Computed values

When K2PtCl6-type Rb2TiCl6 is calculated with r2SCAN, the cell volume V is 1002 Å³ and the number of formula units Z is 4.
When D023 ZrAl3 (I4/mmm) is calculated with EAM (force field), the cell volume V is 295.5 Å³ and the number of formula units Z is 4.
When orthorhombic Cs2BO2(OH) (Pnma, orthorhombic) is calculated with r2SCAN, the cell volume V is 524.2 Å³ and the number of formula units Z is 4.
We ran PBE on cubic Co3InC (Pm-3m, cubic) and found that its cell volume V (5 atoms) is 56.25 Å³.
We ran HSE06 on rhombohedral ordered Mg0.25Cd0.5Hg0.25Te (R3m, rhombohedral) and found that its cell volume V (hexagonal axes) is 838.7 Å³ and its number of atoms in the cell is 24.
We ran r2SCAN on monoclinic RhAgP2O8 (C2/m, monoclinic) and found that its cell volume V is 287.9 Å³ and its number of formula units Z is 2.
When monoclinic InAl2P2Sb (Cm, monoclinic) is calculated with PET-OMat-S (machine-learned potential), the cell volume V (Z = 2) is 304.1 Å³.
When monoclinic Sn3S2Br2 (C2/m, monoclinic) is calculated with r2SCAN+rVV10, the cell volume V (14 atoms) is 396.1 Å³.
We ran PBE on monoclinic TaNbSe5 (Cm, monoclinic) and found that its cell volume V (14 atoms) is 446.1 Å³.
When monoclinic TaSnPtS6 (Cm, monoclinic) is calculated with r2SCAN+rVV10, the cell volume V is 378.6 Å³, the number of formula units Z is 2 and the volume per atom is 21.03 Å³.
When orthorhombic HfZrTa2Si4 (Pmm2, orthorhombic) is calculated with PBEsol, the cell volume V is 132.2 Å³ and the number of formula units Z is 1.
When trigonal KY2CuO4 (P-3m1, trigonal) is calculated with r2SCAN, the cell volume V (Z = 1) is 125.3 Å³.
When NaCuHfSe3 (P21/m) is calculated with r2SCAN, the cell volume V (Z = 2) is 268.0 Å³.
We ran r2SCAN on tetragonal LaNi2Cu9 (I41/amd, tetragonal) and found that its cell volume V (48 atoms) is 641.3 Å³ and its volume per atom is 13.36 Å³.
We ran r2SCAN on tetragonal Sr8Pd23RuO32 (I-4m2, tetragonal) and found that its cell volume V (128 atoms) is 1597 Å³.
We ran r2SCAN+rVV10 on ErNb4Se8 (P63/mmc) and found that its cell volume V (26 atoms) is 581.6 Å³ and its volume per atom is 22.37 Å³.
We ran r2SCAN on tetragonal Ti5VRh4 (P4/mmm, tetragonal) and found that its cell volume V is 148.3 Å³ and its number of formula units Z is 1.
We ran revTPSS on hexagonal ScAuGa (P-6m2, hexagonal) and found that its cell volume V (Z = 1) is 53.56 Å³.
When orthorhombic CdSn3S3Te (Pmm2, orthorhombic) is calculated with PBE, the cell volume V (8 atoms) is 211.8 Å³.
We ran PBEsol on rhombohedral CoTiO3 (R-3, rhombohedral) (remark: not the ground state) and found that its cell volume V (hexagonal axes) is 297.8 Å³ and its number of atoms in the cell is 30.
When Hf2O (Pnnm) is calculated with r2SCAN, the cell volume V (Z = 2) is 91.44 Å³.
When NiAgAl2 (Imm2) is calculated with PBEsol, the cell volume V (8 atoms) is 113.2 Å³.
We ran PBEsol on monoclinic Li2TaO3 (C2/m, monoclinic) and found that its cell volume V is 227.5 Å³ and its number of formula units Z is 4.
When rhombohedral LiScSeTe (R3m, rhombohedral) is calculated with PET-OMat-S+D3(BJ) (machine-learned potential), the cell volume V (hexagonal axes) is 330.7 Å³ and the number of atoms in the cell is 12.